First-principles data

HSE gives AuMgZr (P4/nmm) a lowest optical phonon at the zone centre (negative if imaginary) of 59.80 cm⁻¹.

HSE predicts that MgPdAgIn (F-43m) has a lowest optical phonon at the zone centre (negative if imaginary) of 89.34 cm⁻¹.

r²SCAN+rVV10 predicts that calcium chloride iodide (C2/m) has a computed least direct gap with spin-orbit coupling of 4.40 eV.

r²SCAN gives Ba5Ir2O9 (P321) a gap slope with pressure of -7.0 meV/GPa, a computed gap slope with log volume of 0.58 eV, a computed least direct gap slope with log volume of 0.48 eV and a hydrostatic bulk modulus of 83.5 GPa.

r²SCAN+rVV10 predicts that CH2ClI (Pna21) has a mean electron effective mass of 2.30 electron masses.

r²SCAN+rVV10 gives CaO(100)/CdAs2(100) a work of separation of 0.54 J/m², a shortest distance across of 2.25 Å and an interface dipole of -1.97 eV.

r²SCAN+rVV10 gives rock-salt gallium telluride (Fm-3m) a shear modulus of 25 GPa and a Young's modulus of 65 GPa.

r²SCAN+rVV10 gives CuPtTe4 (P2/m) an electrons per atom (filled shells, Cu 3d) of 9.6, a band centre from the Fermi level (filled shells, Cu 3d) of -3.37 eV, an electrons per atom (filled shells, Pt 5d) of 8.8, a band centre from the Fermi level (filled shells, Pt 5d) of -4.30 eV, an electrons per atom (filled shells, Te 5s) of 1.9 and a band centre from the Fermi level (filled shells, Te 5s) of -11.62 eV.

B3PW91 gives BiK2Mg2P (P4mm) a computed band gap of 1.79 eV.

GGA-PBEsol predicts that Ir2Nb3Ti3 (R32) has a lowest optical phonon at the zone centre (negative if imaginary) of 122.7 cm⁻¹, a resistivity from phonons at 300 K (in the basal plane) of 30.66 μΩ cm, a resistivity from phonons at 300 K (along c) of 26.91 μΩ cm, an electron-phonon coupling constant λ of 0.303 and an electrons' mean free path at 300 K of 5.240 nm.

r²SCAN gives LaMoO6Sc (P312) (remark: signs depend on the cell's orientation) an ions' part of the Pockels coefficient (r22) of 3.12 pm/V and an ions' part of the Pockels coefficient (r41) of -1.38 pm/V.

r²SCAN+rVV10 predicts that In(101)/Pt6Si5(001), fit 2 has a work of separation of 2.25 J/m², a shortest distance across of 2.71 Å and a contact potential of -1.31 eV.

LDA (VWN) gives PdPt5 (P4/mmm) a density of states within about 0.4 eV of the Fermi level of 1.609 states/eV per atom.

GGA-PBEsol gives FeCo4Ga5 (P4/mmm) a computed band gap of 0.00 eV.

r²SCAN+rVV10 predicts that melt-quenched amorphous Si31.2B9.9O22.4N36.5 (remark: a learned potential made the glass) has a harmonic heat capacity (100 K) of 0.195 J/(g K), a harmonic heat capacity (150 K) of 0.349 J/(g K), a harmonic heat capacity (200 K) of 0.491 J/(g K), a harmonic heat capacity (250 K) of 0.617 J/(g K), a harmonic heat capacity (300 K) of 0.726 J/(g K) and a harmonic heat capacity (400 K) of 0.894 J/(g K).

GGA-PBEsol predicts that CdGa4P4Se (R3m) (+3.6% shear strain between [1-100] and [11-20]) has an energy relative to the unstrained cell of 4.022 meV/atom and a shear stress of 1.670 GPa.

r²SCAN + SOC gives Cl6FeMo (P-31c) an orbital moments (spins along c, Mo) of -0.061 μB, an orbital moments (spins along [1 −1 0], Fe) of 0.046 μB and an orbital moments (spins along [1 −1 0], Mo) of -0.060 μB.

HSE gives K3Li4Lu7O16Sn (R3m) a formation energy of -2.77 eV per atom.

r²SCAN+rVV10 with HSE06 band edges predicts that an O atom occupying an I lattice site (OI) in I3RhTe6 (R-3c) (chemical potential limit: equilibrium with host decomposition phases) (remark: further charges may be stable) has a formation energy with Fermi level in mid gap of 1.24 eV.

r²SCAN+rVV10 with HSE06 band edges predicts that R-3m RbSmS2(10-14) on Pnna BiNbO4(100) (remark: 4f levels left out) has a valence offset (film less substrate) of 1.64 eV.

GGA-PBEsol predicts that neutral B at an interstitial site (B_i) in AgAuIn2Ni (P3m1) (30-atom simulation cell) (remark: doubtful: the cells may differ in a second way, such as a distortion that only some of them made, so their differences needn't come from the stated change) has a density of states within about 0.4 eV of the Fermi level of 0.445 states/eV per atom.

r²SCAN+rVV10 with HSE06 band edges predicts that Fm-3m Ar(100) on Cmce Bi2TeO6(010) has a valence offset (film less substrate) of -3.03 eV and a conduction offset (film less substrate) of 4.41 eV.

r²SCAN gives F6In2LiLu (Fm-3m) an energy above hull of 144 meV/atom, a cohesive energy of 4.61 eV/atom and a density of 5.78 g/cm³.

r²SCAN+U predicts that Mn3O6Sr (Cc) has an effective density of valence states at 300 K of 6.9e+20 per cm³, a distance to the next valence band of its spin of 0.00 eV and a distance to the valence top of the other spin of 1.24 eV.